With r2SCAN, we obtain for Ag3AlGa2O6 (space group C2/m, #12) (-1% uniaxial deformation along [001]) a distance from oxygen to the furthest atom in its first coordination sphere of 2.101 angstrom and an average transverse strain of 0.385 %.
Calculations on Ge2O7ScY (space group C2, #5) (-2.4% (001) biaxial strain) with HSE06 yield a distance from oxygen to the furthest atom in its first coordination sphere of 1.750 angstrom and a (001) out-of-plane strain of 2.524 %.
With PBEsol, we obtain for SrO2 (space group Pnma) (-1.6% biaxial strain in the (001) plane) a distance from oxygen to the furthest atom in its first coordination sphere of 1.486 angstrom and a (001) out-of-plane strain of 2.409 %.